Formula & Symmetry & Case & Functional & Remark & Result \\
\hline
monoclinic vanadium(IV) oxide (VO$_2$) & C2/c & - & r2SCAN+U & - & effective electron mass at 7° to the [101] direction 2.4 m0; effective electron mass in the b direction 4.0 m0; electron effective mass at 21° from the a axis 12 m0 \\
orthorhombic Ba$_3$SrMg$_3$ & Cmmm & - & r²SCAN & - & ρλ figure of merit along the worst transport axis 42.7 ×10⁻¹⁶ Ω m² \\
calcio-olivine (calcium orthosilicate) & - & - & r²SCAN & - & conduction-band Fröhlich electron–phonon coupling constant 2.50; electron polaron stabilization energy 174 meV; m*$_{pol}$ (electron) 0.97 m0; valence-band Fröhlich constant 7.60; mean polar LO phonon energy 67 meV \\
monoclinic TaNb$_3$V & C2/m & - & r²SCAN & - & magnetic moment 0.00 μ_B/atom \\
BaCuSi2O6 & I4/mmm & - & r2SCAN shifted to the HSE06 gap & - & n$_∞$ 1.67; electronic dielectric constant 2.78; refractive index at 589 nm 1.69; birefringence in the long-wavelength limit 0.042; birefringence at a wavelength of 589 nm 0.049; Abbe value 48 \\
tetragonal TiMnCu$_4$Ga$_2$ & P4/mmm & - & r²SCAN & - & saturation magnetisation μ_0M_s 0.45 T; electron spin polarisation at ε$_F$ 25 % \\
orthorhombic Zr$_2$TaRu$_6$Zn$_3$ & Cmmm & - & r²SCAN & - & atomic volume 15.0 Å3/atom \\
orthorhombic CePt & Cmcm & - & r²SCAN & - & magnetic moment 0.54 μ_B/atom \\
Cs3RbPo2 & P-4m2 & - & r2SCAN+rVV10 & - & hole effective mass in the ab plane 4.0 m0; effective mass of holes in the c direction 2.2 m0 \\
tetragonal aluminium monoxycarbide (Al$_2$CO) & I$\bar{4}$2d & at T = 600 K & r²SCAN & - & phononic part of the thermal conductivity for heat flow along the crystallographic a axis 17 W/mK; lattice thermal conductivity along [010] 17 W/mK; c-axis lattice thermal conductivity 20 W/mK \\
CaHf0.5Sn0.5O3/CaHf0.25Sn0.75O3 on SrTiO3(001) & - & - & a dielectric-dependent hybrid + SOC & - & valence band discontinuity ΔE$_v$ (positive if higher in the first layer) 0.0509 eV; theoretical E$_g$(first layer) 7.04 eV; theoretical E$_g$(second layer) 5.87 eV \\
orthorhombic Cs$_2$TiTeS$_2$ & Cmcm & - & r2SCAN + SOC & - & VB spin splitting 0.00 meV; k-linear spin-splitting coefficient of the valence band 0.00 eV Å; spin-orbit-induced spin splitting in the conduction band 0.00 meV; spin-splitting coefficient α for conduction electrons 0.00 eV Å \\
orthorhombic BaVOF$_4$ & Fdd2 & - & r2SCAN+U & - & max. phonon frequency 1033 cm^-1; ω$_{LO}$,max at Γ 1033 cm^-1; mean phonon frequency 287 cm^-1; equivalent Debye temperature for the first phonon frequency moment 551 K; largest frequency gap in the phonon band structure 382 cm^-1; ZPVE 53.4 meV per atom \\
hexagonal Al$_4$GeC$_4$ & P6$_3$mc & - & r2SCAN+rVV10 & - & magnetic moment 0.00 μ_B/atom \\
orthorhombic sodium aluminum dioxide (NaAlO$_2$) & Pna2$_1$ & at T = 300 K & r²SCAN & - & upper cut-off frequency enclosing 50% of the integrated spectral thermal conductivity κ(ω) 72 cm^-1; upper cut-off frequency enclosing 90% of the integrated spectral thermal conductivity κ(ω) 204 cm^-1 \\
triclinic Nd$_2$(C$_2$O$_4$)$_3$·6H$_2$O & P$\bar{1}$ & - & r2SCAN+rVV10 & - & neodymium 5d occupation number per atom 1.1; neodymium 5d band centre (filled states only, valence band top at zero) -4.01 eV; hydrogen 1s occupation number per atom 0.4; hydrogen 1s band centre (filled states only, valence band top at zero) -7.07 eV; carbon 2p occupation number per atom 1.9; carbon 2p band centre (filled states only, valence band top at zero) -6.43 eV \\
hexagonal Ti$_3$Se$_4$ & P6$_3$/m & (11$\bar{2}$0) slab, outermost layer half a layer of Se, subsurface Ti & r²SCAN & - & outward displacement of the outermost Se atoms relative to the slab centre 0.14 Å \\
InO & I4/mmm & - & r²SCAN & - & root-mean-square displacement of indium along the c axis at 298 K 0.079 Å; 298 K rms displacement ⟨u_⊥c²⟩^(1/2) of indium atoms 0.092 Å; root-mean-square displacement of oxygen along the c axis at 298 K 0.106 Å; 298 K rms displacement ⟨u_⊥c²⟩^(1/2) of oxygen atoms 0.089 Å \\
tetragonal Cu$_4$O$_3$ & I4$_1$/amd & - & GGA-PBEsol & - & formation energy -0.50 eV atom⁻¹ \\
tetragonal Zr$_4$NbNi$_4$P$_4$ & I4/m & - & r²SCAN & - & zirconium 4d occupation number per atom 3.2; centre of gravity of the occupied Zr 4d states with respect to the Fermi energy -2.71 eV; niobium 4d occupation number per atom 4.4; centre of gravity of the occupied Nb 4d states with respect to the Fermi energy -1.88 eV; nickel 3d occupation number per atom 8.9; centre of gravity of the occupied Ni 3d states with respect to the Fermi energy -2.19 eV \\
tetragonal MnFe$_2$Zn & P4/mmm & - & r²SCAN & - & ρλ figure of merit along the worst transport axis 11.8 ×10⁻¹⁶ Ω m²; spin polarization of the current 57 % \\
CsTl2NpBr8 & P2/m & - & r2SCAN+rVV10 & - & magnitude of m$_s$(Np) with SOC 2.74 Bohr magnetons \\
a-N$_{0.34}$H$_{0.33}$Si$_{0.33}$ (ρ = 2.210 g/cm³) & - & - & r2SCAN with HSE06's shift & a learned potential made the glass; this method failed a lab check: refractive index & refractive index at 633 nm 1.904 \\
rhombohedral K$_4$Np$_3$ZrS$_8$ & R$\bar{3}$m & - & r2SCAN+rVV10 & - & magnitude of m$_s$(Np) with SOC 3.50 Bohr magnetons; magnitude of m$_s$(Zr) with SOC 0.38 Bohr magnetons \\